Simulation summary

- Fe2Co3Ni3 in P4mm: EAM (force field) conventional cell volume (8 atoms) 89.41 Å³, volume per atom 11.18 Å³
- Cs₂BaHgBr₆ in #14: r2SCAN+rVV10 conventional cell volume 778.0 Å³, number of atoms in the cell 20
- NbC in P-6m2: GGA-PBE conventional cell volume 23.19 Å³, number of atoms in the cell 2, volume per atom 11.60 Å³
- La₂CoIn in #63: PET-OMat-S (machine-learned potential) conventional cell volume (16 atoms) 440.6 Å³